Calculated properties

[DFT (r2SCAN)] Ru3Er2Ge5(010) surface (space group Ibam, no. 72), terminated by Ge over Ru: mean of the two principal surface stresses (tension positive) = 1.5 N/m
[DFT (r2SCAN)] Pt3Ni(10-10) surface (space group P63/mmc, no. 194), terminated by 2 Pt over NiPt: mean of the two principal surface stresses (tension positive) = 1.9 N/m
[DFT (r2SCAN)] ScAu2 (space group I4/mmm), (101) surface, ending in Au over Sc: mean of the two principal surface stresses (tension positive) = 0.7 N/m
[DFT (r2SCAN)] SnNi2Pr2(011) surface (space group Immm, no. 71), terminated by PrNi over Sn: mean of the two principal surface stresses (tension positive) = 1.1 N/m
[DFT (r2SCAN)] α′-Ag3In (space group Pm-3m), (110) surface, ending in half a plane of AgIn over 2 Ag: mean of the two principal surface stresses (tension positive) = 1.0 N/m
[r²SCAN+rVV10] La4N2Se3 (space group C2/c), (101) surface, ending in N over LaSe: mean of the two principal surface stresses (tension positive) = 0.5 N/m
[DFT (r2SCAN)] Al2Zn2Sm(101) surface (space group I4/mmm, no. 139), terminated by half a layer of Sm over Al: mean of the two principal surface stresses (tension positive) = 0.8 N/m
[r²SCAN+U] Ba6Mn5O16 (space group Cmce), (010) surface, ending in BaO (out of BaMnO) over MnO, 2 O, BaO, Mn (out of BaMnO) and BaO: mean of the two principal surface stresses (tension positive) = 1.2 N/m